Co$_5$NiPt$_2$ (space group No. 55) was studied in r2SCAN, where its unit cell volume equals 193.4 Å³ and its number of formula units Z equals 2.

Within PET-OMAD-S (machine-learned potential), WZrSiGe (space group Pmm2) is found to have a unit cell volume of 133.6 Å³ and a number of formula units Z of 2.

YHfZr$_6$Cu$_4$ (space group No. 107) was studied in HSE06, where its unit cell volume equals 479.3 Å³ and its number of formula units Z equals 2.

Rb4ZrTe4 (space group P42/nmc) was studied in r2SCAN+rVV10, where its unit cell volume equals 819.0 Å³ and its number of atoms in the cell equals 18.

VPt$_2$Au (space group No. 123) was studied in r2SCAN, where its unit cell volume equals 61.52 Å³ and its number of formula units Z equals 1.

Within SevenNet-l3i5 (machine-learned potential), CuBC4N4 (space group P-43m) is found to have a unit cell volume (Z = 1) of 159.6 Å³.

Within PBEsol, UPtIn (space group No. 189) is found to have a unit cell volume (9 atoms) of 188.4 Å³.

Within PBE, TaGe (space group No. 194) is found to have a unit cell volume (4 atoms) of 89.10 Å³.

Within HISS, Ta4Mo (space group R-3m) is found to have a unit cell volume (hexagonal axes, 15 atoms) of 262.3 Å³.

Within PBEsol, ScPd$_2$Zn (space group No. 123) is found to have a unit cell volume (Z = 1) of 61.50 Å³.

2H-WS$_2$ was studied in rev-vdW-DF2, where its unit cell volume equals 108.1 Å³, its number of atoms in the cell equals 6 and its volume per atom equals 18.01 Å³.

Li$_3$Te (space group No. 221) was studied in HSE06, where its unit cell volume (4 atoms) equals 71.87 Å³ and its volume per atom equals 17.97 Å³.